DFT results

compound  space group  case  theory  result
rhombohedral Zn6Ga12Sn  R-3m, no. 166  -  r²SCAN  V/N 18.1 Å³/atom
Sc3P  Cmcm  no spin  r²SCAN  V/N 20.6 Å³/atom
C14H15N3O  P21  -  r²SCAN+rVV10  linear pressure coefficient of Eg -145 meV/GPa; calculated derivative of the band gap with respect to ln V 1.86 eV; calculated aV (lowest direct gap) 1.86 eV; bulk modulus B 12.8 GPa
monoclinic C12H10Li2O6  C2/c, no. 15  -  r²SCAN+rVV10  gravimetric heat capacity at constant volume (298 K) 1.21 J/(g K)